First-principles data

Calculations on CsCu2Cl3 in Cmcm with r2SCAN+rVV10 yield a unit cell volume (24 atoms) of 592.1 Å³. With r2SCAN meta-GGA, we obtain for Sr2Ir3O8 in No. 12 a unit cell volume of 364.3 Å³ and a number of atoms in the cell of 26. With PET-OMAD-S (machine-learned potential), we obtain for CsPbI2Br perovskite in No. 123 a unit cell volume (5 atoms) of 229.3 Å³. With DFT (PBE), we obtain for AuNi3In2 in No. 187 a unit cell volume of 103.4 Å³ and a number of atoms in the cell of 6. With r2SCAN meta-GGA, we obtain for half-Heusler ScPtSn a unit cell volume of 259.4 Å³ and a number of formula units Z of 4. Calculations on Co2Pd4NiPt in No. 6 with DFT (PBEsol) yield a unit cell volume of 106.0 Å³, a number of atoms in the cell of 8 and a volume per atom of 13.25 Å³. Calculations on AuAgAl in No. 160 with MACE-MPA-0 (machine-learned potential) yield a unit cell volume (hexagonal axes, Z = 3) of 156.4 Å³. With HSE06 hybrid DFT, we obtain for Li8WSe3O16 in No. 3 a unit cell volume of 278.2 Å³, a number of formula units Z of 1 and a volume per atom of 9.936 Å³. With DFT (PBEsol), we obtain for BaBiO3 in No. 2 a unit cell volume (Z = 2) of 163.8 Å³ and a volume per atom of 16.38 Å³. Calculations on MnFeAuC in No. 10 with HSE06 hybrid DFT (remark: doubtful) yield a unit cell volume (Z = 2) of 100.2 Å³. With r2SCAN+rVV10, we obtain for PdBi in No. 63 a unit cell volume of 169.0 Å³ and a number of atoms in the cell of 8. With r2SCAN meta-GGA, we obtain for InGa2BN4 in No. 160 a unit cell volume (hexagonal axes, 24 atoms) of 264.6 Å³. With r2SCAN+rVV10, we obtain for ThCl2 in No. 164 a unit cell volume (3 atoms) of 77.49 Å³. Calculations on RbSnH in P21/m with HSE06 hybrid DFT yield a unit cell volume of 186.1 Å³ and a number of atoms in the cell of 6. Calculations on PtNi2Ga in I-4m2 with r2SCAN meta-GGA yield a unit cell volume (Z = 2) of 99.66 Å³. With r2SCAN meta-GGA, we obtain for Ru4HfTiSi4 in No. 123 a unit cell volume of 151.7 Å³ and a number of formula units Z of 1. Calculations on SnGeSi8C10 in R3m with PET-MAD-S 1.6 (machine-learned potential) yield a unit cell volume (hexagonal axes, 60 atoms) of 664.6 Å³ and a volume per atom of 11.08 Å³. With DFT (PBEsol), we obtain for Bi2InS4I in No. 12 a unit cell volume of 425.2 Å³ and a number of atoms in the cell of 16. Calculations on SmPd3S4 in No. 223 with r2SCAN meta-GGA yield a unit cell volume of 301.9 Å³ and a number of atoms in the cell of 16. Calculations on Rb2KPdCl4F2 in C2/m with DFT (PBEsol) yield a unit cell volume (20 atoms) of 498.3 Å³ and a volume per atom of 24.92 Å³. With rVV10, we obtain for C6H6IP in No. 11 a unit cell volume of 367.4 Å³ and a number of formula units Z of 2. Calculations on HfTi2VO8 in No. 47 with CHGNet 0.3.0 (machine-learned potential) yield a unit cell volume (Z = 1) of 133.2 Å³. Calculations on KPd2H in No. 227 with mBEEF yield a unit cell volume (Z = 8) of 553.6 Å³ and a volume per atom of 17.30 Å³. With DFT (PBEsol), we obtain for cubic ZrC a unit cell volume (8 atoms) of 101.8 Å³.